{"formula": "CoSbSe", "sg": "P2/m, No. 10", "xc": "r2SCAN", "magnetisation [T]": 0.041, "spin polarisation at Fermi level [%]": -14}
{"formula": "SnMnTi", "sg": "P6_3/mmc, No. 194", "xc": "r2SCAN", "magnetisation [T]": 0.45, "spin polarisation at Fermi level [%]": -23}
{"formula": "Ag2AcPbF8", "sg": "P-1, No. 2", "xc": "r2SCAN", "magnetisation [T]": 0.059, "spin polarisation at Fermi level [%]": -100}
{"formula": "AlCa4N", "sg": "Cmcm, No. 63", "xc": "r2SCAN+rVV10", "magnetisation [T]": 0.008, "spin polarisation at Fermi level [%]": 51}
{"formula": "Cr5Rh", "sg": "P4/mmm", "xc": "r2SCAN", "magnetisation [T]": 0.46, "spin polarisation at Fermi level [%]": 84}
{"formula": "CeH3S3O12", "sg": "P6_3, No. 173", "xc": "r2SCAN+U", "magnetisation [T]": 0.051}
{"formula": "MnIrGe", "sg": "Pnma", "xc": "r2SCAN", "magnetisation [T]": 1.02, "spin polarisation at Fermi level [%]": 38}
{"formula": "K3Pu3SbS8", "sg": "R-3m", "xc": "r2SCAN+rVV10", "magnetisation [T]": 0.39, "spin polarisation at Fermi level [%]": 100}
{"formula": "NpPtMgO6", "sg": "P-31c, No. 163", "xc": "r2SCAN", "magnetisation [T]": 0.11}
{"formula": "Pd11Mn", "sg": "Immm, No. 71", "xc": "r2SCAN", "magnetisation [T]": 0.53, "spin polarisation at Fermi level [%]": -51}
{"formula": "UAcBa2O6", "sg": "P2_1/c, No. 14", "xc": "r2SCAN+U", "magnetisation [T]": 0.064}
{"formula": "CoMn2Si", "sg": "I4/mmm, No. 139", "xc": "r2SCAN", "magnetisation [T]": 0.76, "spin polarisation at Fermi level [%]": 100}
{"formula": "Ti7P2S2", "sg": "Imm2, No. 44", "xc": "r2SCAN", "magnetisation [T]": 0.035, "spin polarisation at Fermi level [%]": -3}
{"formula": "BaPaBr6", "sg": "C2/m", "xc": "r2SCAN+rVV10", "magnetisation [T]": 0.038}
{"formula": "Co3Mg2CuO8", "sg": "R3m, No. 160", "xc": "r2SCAN+U", "magnetisation [T]": 0.17}
{"formula": "Mn2Ni9Bi", "sg": "P4/mmm", "xc": "r2SCAN", "magnetisation [T]": 0.98, "spin polarisation at Fermi level [%]": -26}